First-principles data

Within r2SCAN+rVV10, Y2Se [P-3m1] is found to have a ρλ along the worst axis of 65.8 ×10⁻¹⁶ Ω m². Within r2SCAN+rVV10, Ti4BaSe8 [R-3m] is found to have a ρλ along the worst axis of 712 ×10⁻¹⁶ Ω m² and a spin polarization of the current of 89 %. PtPdGe4 [Pnc2] was studied in r²SCAN, where its ρλ along the worst axis equals 34.4 ×10⁻¹⁶ Ω m². Ni14CrSi [P4/mmm] was studied in r²SCAN, where its ρλ along the worst axis equals 14.3 ×10⁻¹⁶ Ω m² and its spin polarization of the current equals 19 %. Within r²SCAN, Ru4FeZr5 [P4/mmm] is found to have a ρλ along the worst axis of 42.8 ×10⁻¹⁶ Ω m². Within r²SCAN, YNiAl4 [Pmma] is found to have a ρλ along the worst axis of 23.9 ×10⁻¹⁶ Ω m². Within r²SCAN, tetragonal chromium monoboride is found to have a ρλ along the worst axis of 14.2 ×10⁻¹⁶ Ω m². Within r²SCAN, Sn5Pt3Ca2 [Cmc2_1] is found to have a ρλ along the worst axis of 83.4 ×10⁻¹⁶ Ω m².